First-principles data

tetragonal SnGaMn6 (P4/mmm, tetragonal)
functional: PBEsol
remark: not the ground state; doubtful: the cells may be in different spin or electronic states, so their differences needn't come from the stated change
volume of the unit cell (8 atoms): 101.8 Å³

tetragonal SnCs2Br2Cl4 (I4/mmm, tetragonal)
functional: r2SCAN
unit cell volume: 606.4 Å³
number of formula units Z: 2
volume per atom: 33.69 Å³